Compound; Symmetry; Method; C_abs/V of a small sphere in water (400–700 nm) [μm²/μm³]; C_abs/V of a small sphere in water (700–1350 nm) [μm²/μm³]
La1 P1 Te1 Y1; R3m; r2SCAN+rVV10; 9.2; 7.0
In1 Mg1 Ni2; P4/mmm; r2SCAN meta-GGA; 21; 7.5
Ag2 Mg5 Sc4; P2/m; r2SCAN meta-GGA; 26; 5.4
B7 Ni1 Sc3; Cmcm; r2SCAN meta-GGA; 15; 8.5
Mg4 N1 Sb2; I4/mmm; r2SCAN meta-GGA; 6.9; 17
Po; R-3m; r2SCAN+rVV10; 1.4; 0.21